Si4Ge3C [P-43m] was studied in PBE, where its unit cell volume equals 147.6 Å³, its number of formula units Z equals 1 and its volume per atom equals 18.44 Å³.